Calculations on YCuZnAl (F-43m) with DFT-r2SCAN yield a minimum copper–aluminum bond distance d_min of 2.82 Å and a minimum yttrium–zinc bond distance d_min of 2.82 Å.

Calculations on a H interstitial defect (H_i) in scandium tantalate (ScTaO4) (Pnc2) with DFT-HSE06 yield a (1+/1-) defect level above the top of the valence band of 4.70 eV and a (1+/1-) defect level below the bottom of the conduction band of 0.54 eV.